Simulation summary

With r²SCAN with HSE06 band edges, we obtain for Pb on the Ba site in BaPbF6 [R-3, #148] (remark: further charges may be stable) a (+2/0) defect level above the top of the valence band of 1.58 eV and a (+2/0) defect level below the bottom of the conduction band of 3.78 eV.
With HSE, we obtain for SrCeO3 [Pnma, #62] a calculated lowest direct bandgap of 4.29 eV, a mass density of 5.81 g/cm³ and a ΔE vs. competing phases of 15 meV atom⁻¹. Experiment gives it a density of 5.854 g/cm³ (perovskite, from unit-cell volume).
Calculations on NaCeP2Se6 [P21/c] with r²SCAN yield a Ce spin magnetic moment m_s of 1.00 μ_B.
Calculations on CsSrMoF6 [Imma, #74] with HSE yield a calculated lowest direct bandgap of 3.86 eV.
Calculations on K2NiF4-type Sr2CoO4 with r²SCAN+U yield an abs. cross section per particle volume (small sphere in water, 400–700 nm) of 26 μm²/μm³ and an abs. cross section per particle volume (small sphere in water, 700–1350 nm) of 12 μm²/μm³.
Calculations on Zr2Se [P6_3/mmc, #194] with optPBE-vdW yield a min. optical phonon freq. at Γ (imag. as negative) of 81.88 1/cm.
Calculations on Pd12In2AlGa [I4/mmm] with SevenNet-l3i5 (machine-learned potential) yield a bulk modulus K of 155 GPa.
Calculations on Gd3WB7 [Cmcm, #63] with r²SCAN yield a second-order elastic constant C44 of 156 GPa, a second-order elastic constant C55 of 179 GPa and a second-order elastic constant C66 of 143 GPa.
With r²SCAN, we obtain for Ba2H3I [P-3m1, #164] a distance to the convex hull of 0.0 meV atom⁻¹, an atomisation energy per atom of 3.11 eV/atom, a mass density of 4.71 g/cm³ and an E_form (SOC) of -1.053 eV/atom.
With HSE06 with spin-orbit coupling where it matters, averaged at 300 K, over all directions, we obtain for GeSiTe3 [P2_1/c, #14] (carriers: holes) a HSE06 mean hole effective mass m_h* of 1.35 m_e.
With GGA-PBEsol, we obtain for Al6P5As [P-4m2, #115] a min. optical phonon freq. at Γ (imag. as negative) of 76.34 1/cm, an average high-frequency dielectric constant of 8.495, a directionally averaged lattice thermal conductivity κ_L at 300 K of 41.81 W/m·K, a κ_lat ⊥ c at 300 K of 48.48 W/m·K, a c-axis phonon thermal conductivity κ_ph at T = 300 K of 28.45 W/m·K and a directionally averaged lattice thermal conductivity at 300 K without isotope scattering of 41.81 W/m·K.
With r²SCAN+rVV10, we obtain for a-Si0.221B0.324N0.456:H (32 at.% H, 2.492 g/cm3) (remark: a learned potential made the glass; this method failed its lab check; its conductivities tend to be low) an Allen–Feldman thermal conductivity κ_AF at T = 600 K of 1.51 W/m·K.
With r²SCAN+U+rVV10, we obtain for Tl3Cu2Br2Cl5 [I4/mmm] a magnitude of C_Q(Br) of 206 MHz and a highest nuclear quadrupole resonance frequency of bromine of 103 MHz.
Calculations on Hf2ZrCN2 [P3m1, #156] (under uniaxial strain of +3% in the [11-20] direction, other dimensions fixed) with SevenNet-l3i5 (machine-learned potential) yield a min. optical phonon freq. at Γ (imag. as negative) of 75.79 1/cm.
Calculations on Zn3Fe8GaO16 [Pm, #6] with r²SCAN+U yield a Ga–O nearest-neighbor distance of 1.86 angstrom, a Zn–O nearest-neighbor distance of 1.94 angstrom and a Fe–O nearest-neighbor distance of 1.97 angstrom.
Calculations on cubic K2Sn2O3 (gap: HSE06, wavelength: 589, thickness: 500) with an independent-particle absorption spectrum (r²SCAN+rVV10, shifted to HSE06's gap) yield a calculated blueshift of the optical absorption onset from the electronic band gap of 0.05 eV, a refractive index at 589 nm of 2.41 and a birefringence (λ = 589 nm) of 0.000.